crystal; symmetry; theory; result
Cu2CdGeO4; P2/c; r²SCAN; magnetic moment 0.00 μB/formula unit
CsAu2Tl; R-3m; r2SCAN+rVV10; total spin moment 0.00 μB/formula unit